Calculated properties

Within r²SCAN, Li₂PaS₃ (C2/m, #12) is found to have a magnetic moment of 0.00 μB/formula unit.
Within r²SCAN, ScZrTcRu (F-43m) (remark: the magnetic order is undecided) is found to have a total moment μ_tot of 0.30 μB per formula unit.
W2B (I4/m) was studied in r²SCAN, where its net magnetic moment equals 0.00 μB/formula unit.
Within r²SCAN, Cu₂HgSiS₄ (I4̄2m, #121) is found to have a total spin moment of 0.00 μB/formula unit.
Within RPBE, ZrTi₃VN₅ (I4mm, #107) (remark: another spin order may be lower) is found to have a total spin moment of 1.04 μB/formula unit.
Within GGA-PBEsol, CaMg₆ZrB₄ (P3m1, #156) is found to have a M_tot per f.u. of 0.00 μ_B.
Within r²SCAN+rVV10, Sc6Cr2InS3 (C2/m) (remark: not the ground state) is found to have a total magnetic moment of 8.04 μB/formula unit.
Within r²SCAN, Pd₃SnO₈ (C2/m, #12) is found to have a net magnetic moment of 0.00 μB/formula unit.
Within GGA-PBEsol, BaGa₂GeSe₆ (BGGSe) (P1, #1) is found to have a net moment per formula unit of 0.00 μB.
In3AlP4 (P-43m) was studied in HSE06, where its magnetic moment per formula unit equals 0.00 μB.
Within r²SCAN, Y₂NiIn₂Sn₄ (Cmmm, #65) is found to have a magnetic moment of 0.00 μB/formula unit.
MnCo₂Pb (Fm3̄m, #225) was studied in r²SCAN, where its total spin moment equals 5.54 μB/formula unit.
Within HSE06, ZnS (zinc sulfide) (P4₂/mnm, #136) is found to have a magnetic moment of 0.00 μB per formula unit.
Fe3(PO4)2F2 (C2) was studied in r²SCAN+U, where its net moment per formula unit equals 0.00 μB.
Ca₂OsH₆ (Fm3̄m, #225) was studied in r²SCAN, where its net magnetic moment equals 0.00 μB/formula unit.
Within r²SCAN+rVV10, anti-CdI2-type Ti2O (P-3m1) is found to have a total magnetic moment of 0.00 μB/formula unit.
Within r²SCAN+rVV10, VSe₂ (vanadium diselenide) (F4̄3m, #216) is found to have a total magnetic moment of 1.13 μB/formula unit.
SrHfS₄ (P4₂/mmc, #131) was studied in r²SCAN+rVV10, where its total spin moment per formula unit equals 0.00 μB.
Within r²SCAN0, AlO(OH) (Pmn21) is found to have a total magnetic moment of 0.00 μB/formula unit.
Within r²SCAN+rVV10, C8N2F4 (P212121) is found to have a magnetic moment of 0.00 μB per formula unit.
CoZn3Te4 (P-42m) was studied in HSE06, where its magnetic moment equals 0.00 μB/formula unit.
Rb₂TiVBr₆ (P3̄m1, #164) was studied in r²SCAN+U+rVV10, where its magnetic moment equals 0.00 μB/formula unit.
Within GGA-PBE, spinel nickel germanate is found to have a magnetic moment per formula unit of 0.00 μB.
Within r²SCAN, CoFe₂Se₄ (Pban, #50) is found to have a M_tot per f.u. of 3.00 μ_B.
Within GGA-PBE, Mn₃Pt₂ (I4/mmm, #139) is found to have a magnetic moment of 0.00 μB/formula unit.
Within r²SCAN+U, CsFeGeO₄ (P321, #150) is found to have a total spin moment per formula unit of 0.00 μB.
V₃GaC (Pm3̄m, #221) was studied in GGA-PBEsol (remark: another spin order may be lower), where its magnetic moment per formula unit equals 1.40 μB.
Within r²SCAN, KBeMnF₆ (C2/c, #15) (remark: the magnetic order is undecided) is found to have a net moment per formula unit of 0.00 μB.
Within r²SCAN+rVV10, MnIrBi4 (P21212) is found to have a total magnetic moment of 3.34 μB per formula unit.
Within r²SCAN+rVV10, KCoS₂ (P6₃/mmc, #194) is found to have a magnetic moment per formula unit of 0.00 μB.
Mg₂GeO₄ (magnesium orthogermanate) (Pnma, #62) was studied in r²SCAN+rVV10, where its total magnetic moment per formula unit equals 0.00 μB.
LaMn₂Ni₃ (Amm2, #38) was studied in r²SCAN, where its total spin moment per formula unit equals 8.21 μB.